First-principles data

| Compound | Space group | System | Functional | Result | lab value |
|---|---|---|---|---|---|
| MgNi2O4(001) slab | I41/a | 2 O termination above 2 Ni, from the bulk band edges | HSE06 hybrid DFT | surface ionization energy 7.20 eV | - |
| Mg2TeO5 | C2/c | - | r2SCAN meta-GGA | maximum polar-mode LO frequency ωLO 842 cm-1 | - |
| GdPd2Si(001) slab | Pnma | 8.3 Å film | HSE06 hybrid DFT | WF 3.54 eV | - |
| RuGa3 | P42/mnm | negative charge carriers (e⁻) | HSE06 + SOC | thermoelectric power (TEP) at 300 K with doping of 1e+18 per cubic centimetre -499 μV K⁻¹; thermoelectric power (TEP) at 300 K with doping of 1e+19 per cubic centimetre -303 μV K⁻¹; thermoelectric power (TEP) at 300 K with doping of 1e+20 per cubic centimetre -131 μV K⁻¹; thermoelectric power (TEP) at 300 K with doping of 1e+21 per cubic centimetre -66 μV K⁻¹ | - |
| C15 LaRh2 | Fd-3m | - | HSE06 hybrid DFT | ΔHf -0.82 eV/atom | - |
| Ti3V3C | Fd-3m | - | r2SCAN meta-GGA | D(EF) 0.98 per eV per atom | - |
| Ti2NbCu | Fm-3m | - | DFT (PBEsol) | Debye temperature from elastic wave velocities 399.1 K | - |
| Ag2In2SiSe6 | Cc | negative charge carriers (e⁻) | HSE06 + SOC | thermoelectric power (TEP) at 900 K with doping of 1e+18 per cubic centimetre -420 μV K⁻¹; thermoelectric power (TEP) at 900 K with doping of 1e+19 per cubic centimetre -230 μV K⁻¹; thermoelectric power (TEP) at 900 K with doping of 1e+20 per cubic centimetre -86 μV K⁻¹ | - |
| β-gallium sesquioxide | - | gallium-site germanium adjacent to gallium-site tin | HSE06 hybrid DFT | pair binding energy for Fermi level at the host's own trapped hole's level (positive = bound) -0.37 eV; pair binding energy for Fermi level in the middle of the gap (positive = bound) -0.36 eV; pair binding energy for Fermi level at the conduction band minimum (positive = bound) -0.37 eV; pair binding energy for neutral defects (positive = bound) -0.37 eV | - |
| TbPS | Pnma | at 300 K | r2SCAN meta-GGA | lattice component of thermal conductivity (κl) 6.3 W/m-K; lattice thermal conductivity κ_pure of isotopically pure material 6.4 W/m-K; lattice thermal conductivity at a grain size of 100 nm 4.4 W/m-K; lattice component of thermal diffusivity 3.4 mm²/s; volumetric heat capacity at constant volume 1.86 MJ/(m³ K); specific-heat-weighted anharmonic phonon linewidth in percent of frequency 0.90 | - |
| YInTe2 | P3m1 | - | r²SCAN+rVV10 | formation energy relative to the convex hull 120 meV/atom; cohesive energy 4.04 eV/atom; volumetric mass density 5.12 g cm⁻³; E_form (SOC) -1.033 eV/atom | - |
| V3O5 | P2/c | - | HSE06 hybrid DFT | theoretical minimum direct band gap 2.03 eV; volumetric mass density 4.73 g cm⁻³; E_compound − E_competing phases -14 meV/atom | optical gap 0.62 eV (monoclinic, low-temperature, below the 430 K transition, optical data), density 4.73 g/cm³ |